Calculated properties

Compound, Space group, Method, avg. Im ε_inter for λ from 800 to 2500 nm
Ta3VMn2, No. 123, DFT-r2SCAN, 34